DFT results

[r2SCAN] cubic Mg6SnO8 (Fm-3m, cubic), at 600 K: phononic part of the thermal conductivity = 5.4 W/(m K), lattice contribution to thermal conductivity in the isotopically pure limit = 5.5 W/(m K), polycrystalline lattice thermal conductivity (100 nm grain size) = 4.3 W/(m K), lattice thermal diffusivity α_L = 1.5 mm²/s, C_V = 3.70 MJ/(m³ K), heat-capacity-weighted anharmonic phonon linewidth as a percentage of frequency = 4.0
[r2SCAN] Ba3CaTi2O8 (P-3m1): energy above hull (E_hull) = 9 meV/atom, cohesive energy = 6.19 eV per atom, ρ = 4.80 g cm⁻³
[r2SCAN+rVV10 with HSE06 band edges] orthorhombic SrY2S4 (Cmcm, orthorhombic), fluorine substitutional on sulfur, site 4c at 0 0.45 0.25, in the growth that favours it most: E_form at the VBM (q = +1) = -1.66 eV, E_form at the VBM (q = 0) = 0.56 eV
[r2SCAN] hexagonal Th2IrAs2 (P63/mmc, hexagonal): computed electronic band gap = 0.00 eV
[r2SCAN+rVV10] orthorhombic ZrSi2(001) on cubic Cu3NbS4(110): minimum interfacial distance = 2.18 angstrom, interfacial dipole energy = -0.106 eV
[HSE06] orthorhombic Lu2Cu2SrPbS6 (Amm2, orthorhombic), +1.5% uniaxial strain along [100]: computed electronic band gap = 2.55 eV
[r2SCAN+rVV10 shifted to the HSE06 gap] C10H6F4O4 (P21/c): static refractive index n(0) = 1.69, clamped-ion dielectric permittivity ε(∞) = 2.86, n(589 nm) = 1.74, optical birefringence (λ → ∞) = 0.136, refractive-index anisotropy at 589 nm = 0.151, V_d = 20
[r2SCAN+SOC] monoclinic K(H2SO4)(HSO4) (P21/c, monoclinic): energy separation of the spin-split valence bands = 0.00 meV, valence-band spin-splitting constant = 0.00 eV Å, SOC-induced conduction-band spin splitting = 0.00 meV, SOC-induced spin-splitting parameter α (conduction band) = 0.00 eV Å